First-principles data

PBEsol run on CdHg2Te2Se (space group Cmc21) finished: unit cell volume = 776.2 Å³, number of formula units Z = 4
PBEsol run on orthorhombic Sn₃Ge₂Si (space group Imm2) finished: unit cell volume (12 atoms) = 334.1 Å³, volume per atom = 27.85 Å³
PBEsol run on ZnTe (space group F-43m) finished: unit cell volume = 223.4 Å³, number of formula units Z = 4
PBEsol run on tetragonal rutile stannic oxide finished: cell volume V = 73.13 Å³, number of atoms in the cell = 6, volume per atom = 12.19 Å³
r2SCAN run on tetragonal PbSrSn₂O₆ (space group I-42m) finished: conventional cell volume (Z = 2) = 267.2 Å³
r2SCAN run on cotunnite titania finished: volume of the unit cell (Z = 4) = 102.4 Å³
PBE run on cubic SrTiO3 (space group Pm-3m) finished: conventional cell volume (5 atoms) = 60.95 Å³, volume per atom = 12.19 Å³
MACE-MPA-0 (machine-learned potential) run on hexagonal In₃GaN₄ (space group P6₃mc) finished: volume of the unit cell = 238.3 Å³, number of formula units Z = 2
HSEsol run on KAgS (space group P-6m2) finished: cell volume V (3 atoms) = 73.41 Å³
r2SCAN run on hexagonal Tl₃VO₃S (space group P6₃) finished: conventional cell volume = 416.3 Å³, number of atoms in the cell = 16, volume per atom = 26.02 Å³
PBEsol run on rhombohedral ordered Rb₀.₇₅K₀.₂₅InSbH (space group R3m) finished: unit cell volume (hexagonal axes, 48 atoms) = 1398 Å³, volume per atom = 29.12 Å³
r²SCAN+rVV10 run on monoclinic TlHgPF₆ (space group Cm) finished: conventional cell volume = 290.0 Å³, number of atoms in the cell = 18
HISS+SOC run on hexagonal LaAuSi (space group P6₃mc) (remark: doubtful) finished: unit-cell volume (Z = 2) = 138.7 Å³
PBE run on trigonal ScAl₂N₃ (space group P3m1) finished: unit cell volume (6 atoms) = 71.84 Å³, volume per atom = 11.97 Å³
PBEsol run on AlPb (space group P4/mmm) finished: unit cell volume = 48.25 Å³, number of atoms in the cell = 2, volume per atom = 24.13 Å³
PBEsol run on TaNb3Ga2B2 (space group Cm) finished: unit cell volume = 236.8 Å³, number of atoms in the cell = 16